Simulation summary

r2SCAN+rVV10 predicts that elemental barium (Ba) in Im-3m has a cell volume V (2 atoms) of 125.5 Å³ and a volume per atom of 62.74 Å³.
GGA-PBEsol gives Sn2Pb2SeSTe2 in P2/m a volume of the unit cell of 232.0 Å³ and a number of formula units Z of 1.
r2SCAN meta-GGA predicts that strontium pernitride (SrN2) in I4/mmm has a cell volume of 90.90 Å³, a number of formula units Z of 2 and a volume per atom of 15.15 Å³.
SevenNet-0 (machine-learned potential) gives PdTa in R-3m a unit cell volume (hexagonal axes) of 100.3 Å³ and a number of atoms in the cell of 6.